First-principles data

formula & space group & theory & result & measured \\
\hline
La$_2$RhSn$_3$ & Cm, no. 8 & r2SCAN & energy above hull 85 meV/atom; cohesive energy 4.63 eV/atom; states at Fermi level 0.75 per eV per atom; unenhanced Sommerfeld coefficient 10.62 mJ/(mol K²); density 7.69 g/cm³; formation energy with spin-orbit coupling -0.785 eV/atom & - \\
skutterudite PrFe$_4$As$_{12}$ & - & r2SCAN & energy above hull 0.0 meV/atom; states at Fermi level 0.33 per eV per atom; unenhanced Sommerfeld coefficient 13.3 mJ/(mol K²); density 7.33 g/cm³; net moment without 4f moments 0.95 μB per formula unit & Sommerfeld coefficient 340 mJ/(mol K²) (filled skutterudite) \\
CeUN$_2$H & P4/nmm, no. 129 & r2SCAN & energy above hull 7 meV/atom; cohesive energy 5.66 eV/atom; states at Fermi level 0.73 per eV per atom; unenhanced Sommerfeld coefficient 8.55 mJ/(mol K²); density 9.87 g/cm³; formation energy with spin-orbit coupling -1.408 eV/atom & - \\
K$_2$Cu$_3$MgF$_{12}$ & R$\bar{3}$m, no. 166 & r2SCAN & energy above hull 7 meV/atom; cohesive energy 3.84 eV/atom; states at Fermi level 0.24 per eV per atom; unenhanced Sommerfeld coefficient 10.3 mJ/(mol K²); density 3.37 g/cm³ & - \\
ordered Sr$_{0.5}$Ca$_{0.5}$Sn$_3$ & P$\bar{6}$m2, no. 187 & r2SCAN & energy above hull 91 meV/atom; cohesive energy 3.27 eV/atom; states at Fermi level 0.44 per eV per atom; unenhanced Sommerfeld coefficient 4.16 mJ/(mol K²); density 6.11 g/cm³; formation energy with spin-orbit coupling -0.340 eV/atom & - \\
Sc$_2$Mn$_4$Ni$_3$C$_3$ & C2/c, no. 15 & r2SCAN & energy above hull 110 meV/atom; cohesive energy 5.10 eV/atom; states at Fermi level 0.45 per eV per atom; unenhanced Sommerfeld coefficient 12.7 mJ/(mol K²); density 6.38 g/cm³ & - \\
FePd$_4$CuGa$_2$ & P4/mmm, no. 123 & r2SCAN & energy above hull 61 meV/atom; cohesive energy 4.26 eV/atom; states at Fermi level 0.41 per eV per atom; unenhanced Sommerfeld coefficient 7.84 mJ/(mol K²); density 10.21 g/cm³ & - \\
YNiAl$_6$ & P4/mmm, no. 123 & r2SCAN & energy above hull 50 meV/atom; cohesive energy 4.20 eV/atom; states at Fermi level 0.18 per eV per atom; unenhanced Sommerfeld coefficient 3.28 mJ/(mol K²); density 3.61 g/cm³ & - \\
Lu2Ru3Si5 & P4/mnc & r2SCAN & energy above hull 0.0 meV/atom; cohesive energy 5.95 eV/atom; states at Fermi level 0.22 per eV per atom; unenhanced Sommerfeld coefficient 5.2 mJ/(mol K²); density 8.48 g/cm³ & - \\
Ni$_4$Cu$_5$ & I4/mmm, no. 139 & r2SCAN & energy above hull 55 meV/atom; cohesive energy 4.18 eV/atom; states at Fermi level 0.84 per eV per atom; unenhanced Sommerfeld coefficient 17.82 mJ/(mol K²); density 9.31 g/cm³ & - \\
Zr3Fe8In & R3m & r2SCAN & energy above hull 17 meV/atom; cohesive energy 4.90 eV/atom; states at Fermi level 0.65 per eV per atom; unenhanced Sommerfeld coefficient 18.2 mJ/(mol K²); density 7.82 g/cm³ & - \\
NiPt$_2$Ge$_4$ & R$\bar{3}$m, no. 166 & r2SCAN & energy above hull 75 meV/atom; cohesive energy 4.80 eV/atom; states at Fermi level 0.35 per eV per atom; unenhanced Sommerfeld coefficient 5.74 mJ/(mol K²); density 10.57 g/cm³; formation energy with spin-orbit coupling -0.280 eV/atom & - \\